r²SCAN+rVV10 run on orthorhombic Cs2Zn3SnP4 (#72) finished: vertical energy gap from the conduction band edge to the next band up = 1.07 eV, minimum VB1–VB2 splitting over states near the VBM = 0.02 eV, minimum eigenvalue of the hole effective-mass tensor = 0.46 m_e, maximum eigenvalue of the hole effective-mass tensor = 2.69 m_e, splitting between the spin-up and spin-down valence band maxima = 0.00 eV, energy separation between the highest and second-highest valence bands at the VBM k-point = 0.05 eV